According to DFT-r2SCAN, Rb2I2BrCl [Cm] (+3.38% shear strain between [001] and [010]) has an average nearest-neighbour interatomic distance of 3.073 Å, a shortest Rb nearest-neighbour distance of 3.307 Å and a distance from Rb to its farthest first-shell neighbor of 3.895 Å.
According to DFT-r2SCAN, rhombohedral aluminum carbide (under +1.12% shear between [1-100] and [0001]) has an average nearest-neighbour interatomic distance of 1.961 Å, a shortest Al nearest-neighbour distance of 1.914 Å and a distance from Al to its farthest first-shell neighbor of 2.161 Å.
At the DFT-r2SCAN level, the (001) facet of yttrium zirconium nitride YZr4N4 [I4/m, #87] (slab thickness = 6.8 Å) shows an average nearest-neighbour interatomic distance of 2.222 Å, a film thickness measured between the outermost atomic centers of 5.007 Å and a shortest interatomic distance of 2.148 Å.
According to DFT-r2SCAN, Hf3Co6B3Si2Ge [Fmm2] (-2.25% biaxial strain in the (001) plane, other dimensions held) has an average nearest-neighbour interatomic distance of 2.175 Å, a shortest Hf nearest-neighbour distance of 2.637 Å and a distance from Hf to its farthest first-shell neighbor of 3.047 Å.
At the DFT-r2SCAN level, AlInPSb [R3m, #160] (-3.6% (0001) biaxial strain, out-of-plane dimension fixed) shows an average nearest-neighbour interatomic distance of 2.502 Å, a shortest Al nearest-neighbour distance of 2.438 Å and a distance from Al to its farthest first-shell neighbor of 2.613 Å.
According to DFT-r2SCAN, ordered Si0.25Ge0.75 [R3m, #160] (+3% (0001) biaxial strain, out-of-plane dimension fixed) has an average nearest-neighbour interatomic distance of 2.449 Å, a shortest Ge nearest-neighbour distance of 2.418 Å and a distance from Ge to its farthest first-shell neighbor of 2.495 Å.
According to DFT-PBEsol, the Cu-Sn compound CuSn2 [C2/m, #12] (lattice parameters set to AgSn2 values) has an average nearest-neighbour interatomic distance of 2.912 Å and an avg. NN distance at the Cu site (10 neighbors) of 2.935 Å.
At the DFT-PBEsol level, L10 iron palladium (up-up-down spin configuration) shows an average nearest-neighbour interatomic distance of 2.644 Å.